Computed values

With r²SCAN, we obtain for Hf1 Mg2 N4 Zr1 (#10) a C11 of 348 GPa, a C12 of 92.3 GPa, a C13 of 77.6 GPa, a C22 of 459 GPa, a C23 of 74.1 GPa and a C33 of 459 GPa.
Calculations on Al1 Cu1 Mg3 Y3 Zn1 (#174) with r²SCAN yield a mean atomic volume of 22.6 Å3/atom.
Calculations on Mg1 O8 Pb2 Pu1 (#65) with r²SCAN yield a formation energy per atom of -1.83 eV per atom.
With HSE06+BSE, we obtain for C2 Cs1 Cu1 (#131) (uniaxially strained by +1.5% along [110], zero transverse strain) a binding energy E_bind of the lowest momentum-direct exciton of 0.743 eV.
Calculations on Si5 Te2 Ti9 (#14) with r²SCAN yield a crystallographic density Dx of 5.20 g/cc, an energy relative to competing phases of 28 meV atom⁻¹, a cohesive energy of 5.17 eV per atom and a density of states at the Fermi energy of 0.59 per eV per atom.
With PBEsol, we obtain for Al3 Cu1 Fe2 (#123) a formation energy per atom of -0.32 eV per atom.
With optB88-vdW, we obtain for Hf1 Se1 Te1 (#156) a frequency of the lowest Γ-point optical mode (negative values denote imaginary frequencies) of 85.76 1/cm.
With r2SCAN+U, we obtain for Fe1 O6 Sb1 Zn2 (#146) (evaluated at temperature T = 600 K) a lattice thermal conductivity (κl) along [100] of 3.0 W m-1 K-1, a b-direction phonon thermal conductivity kph of 3.0 W m-1 K-1 and a lattice thermal conductivity along [001] of 3.1 W m-1 K-1.
Calculations on Ag3 Ge2 Sc3 Si1 (#189) with r²SCAN yield a plasma frequency ωp of 1.33 eV, a Fermi velocity vF (rms) of 2.92 ×10⁵ m/s, a product of resistivity and mean free path of 90.7 ×10⁻¹⁶ Ω m², a min. plasma freq. of 0.94 eV, a plasma frequency along the direction where it is highest of 1.88 eV and a resistivity–mean free path product along the best axis of 48.2 ×10⁻¹⁶ Ω m².
With G0W0@r2SCAN, we obtain for As2 K1 Rh2 (#139) a G0W0 quasiparticle lifetime of electrons 2 eV above the Fermi level of 2.8 fs, a mean free path for inelastic scattering of 2 eV electrons at the G0W0 level of 1.2 nm, a mean free path for inelastic scattering of 5 eV electrons at the G0W0 level of 1.36 nm, a hot-hole lifetime at 2 eV (G0W0) of 7.7 fs and an inelastic scattering length of holes at 2 eV in the G0W0 approximation of 2.3 nm.
Calculations on Al0.625Ga0.375As/Ge on GaAs(110) with HSE06 with spin–orbit coupling (remark: this method failed a lab check: barrier for electrons) yield a conduction band offset of Ge with respect to Al0.625Ga0.375As of -0.245 eV.
Calculations on Gd2 O10 Rb5 Sc3 (#63) with an estimate of Ce³⁺'s light (r2SCAN+U ΔSCF and a learned potential's force constants) yield a predicted Stokes shift ΔS of the Ce³⁺ activator of 0.31 eV and an estimated bandwidth of each component of the Ce³⁺ emission doublet at 300 K of 244 meV.
With r²SCAN, we obtain for C2 Hf1 Zr1 (#123) an rms atomic displacement of hafnium per Cartesian direction at 0 K of 0.026 Å, an rms atomic displacement of zirconium per Cartesian direction at 0 K of 0.030 Å and an rms atomic displacement of carbon per Cartesian direction at 0 K of 0.052 Å.
Calculations on B3 Cs1 Ge1 O7 (#33) with r2SCAN+rVV10 yield a formation energy per atom of -2.44 eV per atom.
With r²SCAN, we obtain for Fe1 Ni2 Ti1 (#139) (in the TiFePt2 lattice) (remark: doubtful) a C12 of 46.27 GPa, a C13 of 38.66 GPa, a C33 of 142.2 GPa, a C44 of 57.88 GPa, a largest atomic spin magnetic moment of 3.016 Bohr magnetons and a νH of 0.214.
With r2SCAN and r2SCAN+rVV10, we obtain for AgI (F-43m) (remark: signs depend on the cell's orientation) a r41 (electronic contribution) of -1.02 pm/V.
Calculations on chalcopyrite CuAlS2 (I-42d) (at 600 K) with r²SCAN yield a median heat-carrier MFP of 120 nm, a median velocity of the phonons responsible for heat conduction of 3.1 km/s and a median relaxation time of heat-carrying phonons of 29 ps.
With r²SCAN, we obtain for Ce1 F1 S1 (#129) (evaluated at temperature T = 600 K) a lattice thermal conductivity (kL) of 2.3 W m-1 K-1, an isotopically pure lattice thermal conductivity of 2.3 W m-1 K-1, a lattice thermal conductivity including grain-boundary scattering (100 nm grains) of 2.0 W m-1 K-1, a lattice thermal diffusivity of 1.1 mm²/s, a CV of 2.19 MJ/(m³ K) and an anharmonic phonon line width in % of frequency (heat-capacity-weighted average) of 5.1.
Calculations on Au1 Cu3 Pd4 (#51) with r²SCAN yield a real part ε1 of the complex permittivity for 633 nm light of -7.9 and an imaginary relative permittivity (2nk) at 633 nm of 18.
Calculations on La2Pd3Cu2 (Cmcm) with r²SCAN yield a DOS at EF of 0.41 per eV per atom.
Calculations on O7 W2 Y2 (#12) with r2SCAN+U yield an effective mass of electrons along the crystallographic b axis of 1.5 mₑ and an effective electron mass at 19° to the ab-plane normal of 4.3 mₑ.
Calculations on a Va_V center in O7 Sr2 V2 (#12) with HSE06 yield an ε(3−/5−) − Ev of 4.60 eV and an Ec − ε(3−/5−) of 0.29 eV.
With r²SCAN, we obtain for C2 Sn1 Te1 Zr4 (#187) an occupied C 2p band centre relative to EF of -3.44 eV, a number of 5s electrons per tellurium atom in filled states of 1.7, an occupied Te 5s band centre relative to EF of -12.56 eV, a number of 5p electrons per tellurium atom in filled states of 4.4 and an occupied Te 5p band centre relative to EF of -4.23 eV.
With r²SCAN, we obtain for Mg3 Sn2 Zn1 (#72) a mean net atomic charge of Mg from Bader analysis of 1.50 e, a mean net atomic charge of Zn from Bader analysis of -0.25 e and a mean net atomic charge of Sn from Bader analysis of -2.12 e.
Calculations on Ca1 In4 Mg2 (#139) with r²SCAN yield an optical reflectivity R at 450 nm of 71 %, an optical reflectivity R at 550 nm of 70 %, an optical reflectivity R at 633 nm of 69 % and an optical reflectivity R at 650 nm of 68 %.
Calculations on a Vac_P center in Al3 Cu1 P2 Se2 (#115) (at the allowed chemical potentials that minimize its formation energy) with r2SCAN with HSE06 band edges (remark: further charges may be stable) yield a defect formation energy E^f for a mid-gap Fermi level of 4.14 eV.
With r2SCAN+rVV10, we obtain for O5 Y4 (#5) a net magnetization of 0.00 Bohr magnetons per atom.
Calculations on Cl4 Cs1 Pd1 Tl1 (#47) with r2SCAN+rVV10 yield a principal component of the electric field gradient at the chlorine site of 17.0 ×10²¹ V/m², an asymmetry parameter of the electric field gradient at Cl of 0.15, an absolute value of the nuclear quadrupole coupling constant of chlorine of 33.7 MHz and a frequency of the uppermost Cl NQR line of 16.9 MHz.
Calculations on the amorphous SiO2/largely crystalline HfO2 stack with an Th–Ba oxide layer, 75% Th and 25% Ba with r2SCAN with HSE06's opening (remark: a learned potential made the glass) yield a calculated band gap of the slab of 4.936 eV.
Calculations on B3 Ni7 (#186) (wavelength: 633, thickness: 10) with r²SCAN yield a minimum principal-axis plasma energy ħω_p,min of 2.35 eV, a ratio of the second-largest to the largest principal plasma energy of 0.56, a 633 nm reflectivity of 56 %, a plasmonic quality factor −ε1/ε2 at 633 nm of 0.21, a CIELAB L* of 78 and a colour coordinate a* of 2.
With HSE06 with spin–orbit coupling, we obtain for electrons in VO(PO4) (P4/n) a thermoelectric power at 300 K and a carrier density of 1e+18 cm⁻³ of -696 μV/K, a thermoelectric power at 300 K and a carrier density of 1e+19 cm⁻³ of -498 μV/K, a thermoelectric power at 300 K and a carrier density of 1e+20 cm⁻³ of -302 μV/K and a thermoelectric power at 300 K and a carrier density of 1e+21 cm⁻³ of -126 μV/K.
Calculations on Ga1 Ir2 Mg8 (#12) with r²SCAN yield a σ_abs/V for a small spherical nanoparticle in water at λ = 400–700 nm of 14 μm²/μm³ and a σ_abs/V for a small spherical nanoparticle in water at λ = 700–1350 nm of 3.7 μm²/μm³.